Calculated properties

Q: What does r2SCAN+rVV10 give for Pm-3m YMg (110) grown on Fm-3m YH2 (111), lattice match 2?
A: The work of separation is 1.44 J/m2, the minimum interfacial distance is 2.25 Å and the work function of YMg minus that of YH2 is 0.886 eV.

Q: What does r2SCAN+rVV10 with HSE06 band edges give for H_i in BiS2 [No. 12] (in the growth that favours it most)?
A: The defect formation energy E^f for a mid-gap Fermi level is 1.22 eV.

Q: What does r²SCAN give for Bi14O16(SeO4)5 [No. 5]?
A: The energy above hull (E_hull) is 0.0 meV per atom, the energy of cohesion is 3.82 eV atom⁻¹, the D_calc is 7.91 g/cm3 and the formation energy E_f calculated with spin–orbit coupling (SOC) is -1.031 eV atom⁻¹.

Task: estimate the r2SCAN with HSE06 band edges result for the Ta/InGaAs2 (001) interface (remark: this method failed a lab check: a barrier's change between two contacts on one III–V crystal; this method failed a lab check: a barrier's change between two nitrides or other such compounds on Si or Ge).
Answer: barrier height ΦBn -0.0276 eV and barrier height ΦBp 0.547 eV

Q: What does r²SCAN give for Ti2AgAl [No. 123]?
A: The Ti magnetic moment is 0.83 μ_B and the Ag magnetic moment is 0.05 μ_B.

Task: estimate the r2SCAN+rVV10 result for P63/mmc Mg (0001) grown on Im-3m Fe (110), lattice match 2.
Answer: work of separation 2.65 J/m2, minimum interfacial distance 2.59 Å and work function of Mg minus that of Fe -1.15 eV

Q: What does r2SCAN+rVV10 with HSE06 band edges give for Se_i in Ra2SrSe3 [No. 164] (remark: further charges may be stable)?
A: The (0/2+) CTL above the VBM is 0.55 eV, the (0/2+) CTL below the CBM is 2.41 eV, the (2-/0) CTL above the VBM is 2.60 eV and the (2-/0) CTL below the CBM is 0.36 eV.

Task: estimate the HSE06 result for Ba3Al10GeO20 [No. 12].
Answer: optical permittivity ε_opt 2.94, index of refraction (n) 1.71, birefringence Δn 0.028, sub-bandgap reflectance 0.069 and αe 39.2 Å³ per formula unit

Task: estimate the r2SCAN with HSE06 band edges result for Mg_Ga in ZnGa2SiAs4 [No. 121] (in the growth that favours it most).
Answer: defect formation energy ΔHD,q (q = 0, EF = EV) 1.04 eV and defect formation energy ΔHD,q (q = -1, EF = EV) 1.06 eV

Q: What does HSE06 give for V_F in PbFCl-type SrClF?
A: The (0/+) CTL above the VBM is 5.44 eV, the (0/+) CTL below the CBM is 1.93 eV, the (-/0) CTL above the VBM is 6.85 eV and the (-/0) CTL below the CBM is 0.52 eV.

Task: estimate the rVV10 result for BiInSb2S6 [Cm] (at 2 GPa) (remark: without LO-TO splitting).
Answer: highest-frequency Γ mode without LO–TO splitting 285 cm⁻¹

Task: estimate the HSE06 result for Na3NiRh3S8 [No. 166].
Answer: calculated minimum direct band gap 1.34 eV and bandgap calculated with spin–orbit coupling (SOC) 1.33 eV

Task: estimate the PBEsol result for In3Al3GaP2As5 [Cm].
Answer: E_form -0.3 eV atom⁻¹

Task: estimate the r²SCAN result for La5AgIn4 [P4/mmm].
Answer: nearest-neighbour La–Ag distance 3.32 Å and nearest-neighbour La–In distance 3.40 Å

Task: estimate the r²SCAN result for BaPtGa [P213].
Answer: Ga 4p electron count per atom (filled states) 2.4 and occupied Ga 4p band centre relative to EF -2.46 eV

Task: estimate the PBEsol result for Cd3ZnSe3Te [No. 6] (remark: doubtful).
Answer: one-third of the trace of the high-frequency dielectric tensor 8.023 and direction-averaged n(0) 2.833